At the r2SCAN+U level, the manganese vanadium oxide MnV$_2$O$_5$ [Cmcm, #63] shows an energy above the convex hull of 24 meV/atom and a crystal density of 4.30 g/cm3.
According to r²SCAN, the potassium beryllium arsenide KBeAs [P$\bar{6}$m2, #187] has an energy above the convex hull of 26 meV/atom, a cohesive energy of 3.04 eV/atom and a crystal density of 3.01 g/cm3.
At the r2SCAN+rVV10 level, cubic Rb$_2$Se shows an energy above the convex hull of 0.0 meV/atom, a cohesive energy of 2.72 eV/atom and a crystal density of 3.27 g/cm3. Measurements on it find a cohesive energy of 2.78 eV per atom (heats of formation) and a density of 3.22 g/cm³ (cubic, 298 K).
At the r2SCAN+U+rVV10 level, PaTiI6 [P-31m] shows an energy above the convex hull of 0.0 meV/atom, a crystal density of 5.22 g/cm3 and a formation energy with SOC of -1.082 eV/atom.